Formula  Symmetry  Case  Method  Remark  Result
amorphous silicon boron oxide (Si0.76B0.24O1.88)  -  -  r²SCAN+rVV10  a learned potential made the glass  density 2.165 g/cm³; Young's modulus 59.355 GPa; mean coordination of the cations 3.765; mean bond length 1.573 Å; formation energy -2.867 eV/atom
Li2AcPuF8  I-4, tetragonal  -  r²SCAN+U  -  volume 14.0 Å³/atom
BaAl4Sb2O12  I4/m, tetragonal  -  r2SCAN  -  elastic constant (C16) -33.8 GPa
CaMn2As2  P-3m1, trigonal  under biaxial strain of +3% in the (0001) plane  r2SCAN  not the ground state  density of states within about 0.2 eV of the Fermi level 0.211 states/eV per atom; spin polarisation near the Fermi level -56.60 %; largest spin moment on one atom 4.513 μB; energy relative to the unstrained cell 15.02 meV/atom; mean in-plane stress, positive in tension 3.492 GPa